DFT results

r2SCAN run on trigonal K2Pt(PO4)2 in P-3 finished: unit-cell volume (Z = 1) = 187.8 Å³